Computed values

With r2SCAN+U, we obtain for fingerite (Cu11V6O26) (remark: without scattering by spins) a BTE-calculated LTC along the a axis at 300 K using r2SCAN+U of 2.03 W/m·K, a b-axis κ_L at 300 K from the phonon BTE with r2SCAN+U of 1.58 W/m·K, a r²SCAN+U Boltzmann transport lattice thermal conductivity κ_lat along [001] at 300 K of 2.40 W/m·K, a lattice thermal conductivity along the most conductive direction at 300 K (BTE, r2SCAN+U) of 2.46 W/m·K and an average lattice thermal conductivity of the isotopically pure crystal at 300 K (BTE, r2SCAN+U) of 1.97 W/m·K.
Calculations on farringtonite-type Co3(PO4)2 with r2SCAN+U (remark: without scattering by spins) yield a BTE-calculated LTC along the a axis at 300 K using r2SCAN+U of 4.73 W/m·K, a b-axis κ_L at 300 K from the phonon BTE with r2SCAN+U of 2.86 W/m·K, a r²SCAN+U Boltzmann transport lattice thermal conductivity κ_lat along [001] at 300 K of 4.46 W/m·K, a lattice thermal conductivity along the most conductive direction at 300 K (BTE, r2SCAN+U) of 4.94 W/m·K and an average lattice thermal conductivity of the isotopically pure crystal at 300 K (BTE, r2SCAN+U) of 3.79 W/m·K.